First-principles data

With r2SCAN+rVV10 with HSE06 band edges, we obtain for Cu_i in monoclinic Cu2SiTe3 (Cc) (remark: further charges may be stable) a transition level ε(+/-) measured from the VBM of 0.74 eV and a transition level ε(+/-) measured down from the CBM of 0.13 eV.
With r²SCAN, we obtain for yttrium hafnate pyrochlore a formation energy of -3.8 eV per atom.